Computed values

At the r2SCAN level, intermetallic ThV₂Al₂₀ in Fd3̄m, cubic shows an elastic tensor component C11 of 188 GPa, an elastic tensor component C12 of 60.9 GPa and an elastic tensor component C44 of 77.9 GPa.
At the r²SCAN+rVV10 level, BaAg₂SnTeS₃ in P1, triclinic shows an elastic tensor component C44 of 17.8 GPa, an elastic tensor component C55 of 14.8 GPa, an elastic tensor component C66 of 15.5 GPa, an elastic tensor component C14 of -3.4 GPa, an elastic tensor component C15 of 6.6 GPa and an elastic tensor component C16 of -5.4 GPa.